Calculated properties

DFT-r2SCAN predicts that TiW [P2₁/m] has a volume of 16 Å^3/atom.
r2SCAN+rVV10 gives (NO₂)SbF₆ [Cmmm] a volume of 13 Å^3/atom.
TM predicts that Pt₂CuZn [Fm3̄m] has a volume of 14 Å^3/atom.
DFT-PBEsol predicts that ordered In₀.₈₇₅Al₀.₁₂₅Sb [Amm2] has a volume of 34 Å^3/atom.